{"formula": "tetragonal Y4HfIr5", "sg": "P4/mmm, no. 123", "xc": "r2SCAN meta-GGA", "unit cell volume (10 atoms) [Å³]": 194.3}